Simulation summary

| Formula | Space group | System | Method | Result |
|---|---|---|---|---|
| Co$_{4}$Cu$_{3}$LaO$_{12}$ | #204 | calculated at 300 K | r²SCAN+U | isotopically pure lattice thermal conductivity 28 W/(m K); isochoric heat capacity 3.24 MJ/(m³ K); heat capacity weighted anharmonic linewidth percent of frequency 0.72; cubic forces at classical thermal displacements percent of harmonic 13 |
| La3Cu3Sb4 | I-43d | at 300 K | DFT (r2SCAN) | isotopically pure lattice thermal conductivity 2.7 W/(m K); lattice thermal conductivity in 100 nm grains 1.9 W/(m K); lattice thermal diffusivity 1.5 mm²/s; isochoric heat capacity 1.67 MJ/(m³ K); heat capacity weighted anharmonic linewidth percent of frequency 1.1 |